{"compound": "tetragonal CdCuTl2Cl6", "space_group": "I4/m", "method": "r2SCAN+U+rVV10", "field gradient Vzz (Cd) [×10²¹ V/m²]": -8.34, "field gradient's asymmetry (Cd)": 0.02}
{"compound": "monoclinic InTl5I6", "space_group": "C2/m", "method": "r2SCAN+rVV10", "field gradient Vzz (In) [×10²¹ V/m²]": 0.086, "field gradient's asymmetry (In)": 0.04, "quadrupole coupling size (In) [MHz]": 1.60, "highest NQR line (In) [MHz]": 0.267}
{"compound": "rhombohedral ScAuSe2", "space_group": "R-3m", "method": "r2SCAN+rVV10", "field gradient Vzz (Sc) [×10²¹ V/m²]": -0.32, "field gradient's asymmetry (Sc)": 0.00, "quadrupole coupling size (Sc) [MHz]": 1.73, "highest NQR line (Sc) [MHz]": 0.370, "field gradient Vzz (Se) [×10²¹ V/m²]": 15.9, "field gradient's asymmetry (Se)": 0.00}
{"compound": "La3Bi2Te", "space_group": "Immm", "method": "r2SCAN+rVV10", "field gradient Vzz (Bi) [×10²¹ V/m²]": 2.24, "field gradient's asymmetry (Bi)": 0.93, "quadrupole coupling size (Bi) [MHz]": 22.8, "highest NQR line (Bi) [MHz]": 3.53, "field gradient Vzz (Te) [×10²¹ V/m²]": 1.63, "field gradient's asymmetry (Te)": 0.32}
{"compound": "monoclinic ZrSc2Cs2Te6", "space_group": "C2/m", "method": "r2SCAN+rVV10", "field gradient Vzz (Cs) [×10²¹ V/m²]": -10.2, "field gradient's asymmetry (Cs)": 0.00, "quadrupole coupling size (Cs) [MHz]": 0.843, "highest NQR line (Cs) [MHz]": 0.181, "field gradient Vzz (Sc) [×10²¹ V/m²]": -0.72, "field gradient's asymmetry (Sc)": 0.05}
{"compound": "monoclinic InSiTe3", "space_group": "C2/m", "method": "r2SCAN+rVV10", "field gradient Vzz (In) [×10²¹ V/m²]": -1.18, "field gradient's asymmetry (In)": 0.19, "quadrupole coupling size (In) [MHz]": 22.1, "highest NQR line (In) [MHz]": 3.67, "field gradient Vzz (Si) [×10²¹ V/m²]": -2.64, "field gradient's asymmetry (Si)": 0.00}
{"compound": "cubic Cu4Ni4Sr3", "space_group": "I-43m", "method": "r²SCAN", "field gradient Vzz (Sr) [×10²¹ V/m²]": -8.04, "field gradient's asymmetry (Sr)": 0.00, "quadrupole coupling size (Sr) [MHz]": 59.3, "highest NQR line (Sr) [MHz]": 9.88, "field gradient Vzz (Ni) [×10²¹ V/m²]": -1.54, "field gradient's asymmetry (Ni)": 0.00}
{"compound": "orthorhombic Sn3InBa", "space_group": "Cmcm", "method": "r²SCAN", "field gradient Vzz (Ba) [×10²¹ V/m²]": -4.04, "field gradient's asymmetry (Ba)": 0.20, "quadrupole coupling size (Ba) [MHz]": 23.0, "highest NQR line (Ba) [MHz]": 11.6, "field gradient Vzz (In) [×10²¹ V/m²]": -3.52, "field gradient's asymmetry (In)": 0.10}
{"compound": "monoclinic Fe3O10Te3Cl", "space_group": "P2_1/c", "method": "r2SCAN+U", "field gradient Vzz (Cl) [×10²¹ V/m²]": -5.52, "field gradient's asymmetry (Cl)": 1, "quadrupole coupling size (Cl) [MHz]": 10.9, "highest NQR line (Cl) [MHz]": 6.29}
{"compound": "orthorhombic La3As2Se", "space_group": "Immm", "method": "r2SCAN+rVV10", "field gradient Vzz (As) [×10²¹ V/m²]": 0.85, "field gradient's asymmetry (As)": 0.81, "quadrupole coupling size (As) [MHz]": 6.41, "highest NQR line (As) [MHz]": 3.54, "field gradient Vzz (Se) [×10²¹ V/m²]": -1.21, "field gradient's asymmetry (Se)": 0.98}
{"compound": "orthorhombic CoWSi", "space_group": "Pnma", "method": "r²SCAN", "field gradient Vzz (Si) [×10²¹ V/m²]": -0.65, "field gradient's asymmetry (Si)": 0.38}
{"compound": "orthorhombic CuCeRaS3", "space_group": "Cmcm", "method": "r2SCAN+rVV10", "field gradient Vzz (Ra) [×10²¹ V/m²]": -6.15, "field gradient's asymmetry (Ra)": 0.25, "field gradient Vzz (Cu) [×10²¹ V/m²]": -1.93, "field gradient's asymmetry (Cu)": 0.07, "quadrupole coupling size (Cu) [MHz]": 10.3, "highest NQR line (Cu) [MHz]": 5.13}